Simulation summary

[r²SCAN+rVV10] I₆Na₃Pr (space group C2): density of states effective mass for electrons = 3.2 mₑ, electron effective density of states (Nc) at room temperature = 1.5e+20 cm⁻³, energy distance from the lowest conduction band to the next = 0.03 eV, mh = 1.6 mₑ, hole DOS mass mdh = 2.2 mₑ, effective density of states in the valence band at room temperature = 8.3e+19 cm⁻³
[r²SCAN+rVV10] orthorhombic PtSi(101)/cubic ZrRu(110): work of separation = 3.76 J m-2, shortest interatomic distance across the interface = 2.40 Å, contact potential difference V_CPD = 0.84 eV
[r2SCAN] Co₂H (space group P3̄m1): ρ_calc = 8.51 g/cm^3, cohesive energy per atom = 3.87 eV per atom, electronic density of states at the Fermi level N(EF) = 0.55 per eV per atom
[r2SCAN] MoRuTi₂ (space group Fm3̄m): DOS near EF (about ±0.2 eV) = 0.924 states/eV per atom, average vF = 4.831 10⁵ m/s, modulus of rigidity (Hill average) = 65.72 GPa, VRH Young's modulus = 178.1 GPa, C11 = 340.4 GPa, C12 = 137.5 GPa